{"formula": "Zr3Ti4", "sg": "P6_3/m", "xc": "r2SCAN", "states at the Fermi level [per eV per atom]": 1.10}
{"formula": "Ba2MgGa3", "sg": "Cm", "xc": "r2SCAN", "states at the Fermi level [per eV per atom]": 0.55}
{"formula": "SrPdCu", "sg": "P-6m2", "xc": "r2SCAN", "states at the Fermi level [per eV per atom]": 0.33}
{"formula": "Mg5Au4Ga4", "sg": "I4/m", "xc": "r2SCAN", "states at the Fermi level [per eV per atom]": 0.32}
{"formula": "V2Al5Ge5", "sg": "Cmcm", "xc": "r2SCAN", "states at the Fermi level [per eV per atom]": 0.29}
{"formula": "Mn4Co11Ga5", "sg": "R-3m", "xc": "r2SCAN", "states at the Fermi level [per eV per atom]": 0.44}
{"formula": "Ca2Ni4Ge3P", "sg": "P-4m2", "xc": "r2SCAN", "states at the Fermi level [per eV per atom]": 0.51}
{"formula": "La2CoRhN", "sg": "P4/mmm", "xc": "r2SCAN", "states at the Fermi level [per eV per atom]": 0.35}
{"formula": "BaHf2CuP4", "sg": "Cmcm", "xc": "r2SCAN", "states at the Fermi level [per eV per atom]": 0.31}
{"formula": "fcc Sc", "xc": "r2SCAN", "states at the Fermi level [per eV per atom]": 0.97}
{"formula": "Y6Ru5Zn", "sg": "Immm", "xc": "r2SCAN", "states at the Fermi level [per eV per atom]": 0.49}
{"formula": "CaLaNi4Ge2", "sg": "P-6m2", "xc": "r2SCAN", "states at the Fermi level [per eV per atom]": 0.58}